AuPt [P4/mmm] by PBE -> volume of the unit cell 101.4 Å³, number of formula units Z 3
TiAgNaRb2S4 [C222] by LDA -> cell volume V 465.1 Å³, number of atoms in the cell 18, volume per atom 25.84 Å³
SnZrSr2O6 [P4/mmm] by MACE-MPA-0 (machine-learned potential) -> volume of the unit cell 143.1 Å³, number of atoms in the cell 10
ScYO2Te [Cmcm] by HSE06 -> unit cell volume 354.4 Å³, number of formula units Z 4
LaHBrI [P-3m1] by LDA -> volume of the unit cell 206.0 Å³, number of atoms in the cell 8
Zn2NCl [P3m1] by PBE+D3(BJ) -> cell volume 66.01 Å³, number of atoms in the cell 4, volume per atom 16.50 Å³
SnHfS2Se2 [Pm] by rev-vdW-DF2 -> unit-cell volume (6 atoms) 148.3 Å³
vacancy-ordered double perovskite cesium palladium(IV) bromide [Fm-3m] by r2SCAN+rVV10 -> unit cell volume 1177 Å³, number of atoms in the cell 36, volume per atom 32.70 Å³